DFT results

* hexagonal GaTi4AsN2 (space group P-6m2): r2SCAN volume of the conventional unit cell (Z = 1) 103.3 Å³
* CoAlPaO6 (space group P312): r2SCAN+U conventional cell volume (Z = 1) 97.29 Å³
* GaS (space group P-6m2): PBE+D3(BJ) unit-cell volume (Z = 4) 171.1 Å³
* rhombohedral AlInN2 (space group R-3m): r2SCAN unit cell volume (hexagonal axes) 125.3 Å³, number of formula units Z 3
* tetragonal Pd2NpAs2 (space group I4/mmm): r2SCAN volume of the conventional unit cell 188.8 Å³, number of atoms in the cell 10
* MgSc2C (space group R-3m): r2SCAN unit cell volume (hexagonal axes, 12 atoms) 231.2 Å³
* trigonal Ga2ScN3 (space group P3m1): PET-OMat-S (machine-learned potential) conventional cell volume 76.48 Å³, number of formula units Z 1
* hexagonal NaH (sodium hydride) (space group P63/mmc): r2SCAN+D4 cell volume V (Z = 2) 55.33 Å³
* orthorhombic Nb2SeO6 (space group Imm2): r2SCAN+rVV10 unit cell volume (Z = 2) 267.3 Å³, volume per atom 14.85 Å³
* orthorhombic CuNaS (space group Fddd): r2SCAN volume of the unit cell 987.8 Å³, number of formula units Z 16
* tetragonal Hg3CdTe4 (space group I-42m): r2SCAN conventional cell volume 567.1 Å³, number of formula units Z 2, volume per atom 35.45 Å³
* tetragonal NiY5Se4 (space group I4/m): WC volume of the unit cell 456.2 Å³, number of atoms in the cell 20
* Ta2WVS8 (space group Imm2): r2SCAN+D3(BJ) unit-cell volume 445.9 Å³, number of formula units Z 2, volume per atom 18.58 Å³
* orthorhombic BNH5I (space group Cmc21): r2SCAN+rVV10 cell volume (32 atoms) 392.6 Å³
* orthorhombic HgZnPb2Te4 (space group Cmmm): PBEsol unit cell volume 488.6 Å³, number of formula units Z 2
* rhombohedral Zn2SSe (space group R3m): SevenNet-0 (machine-learned potential) unit cell volume (hexagonal axes) 262.7 Å³, number of formula units Z 3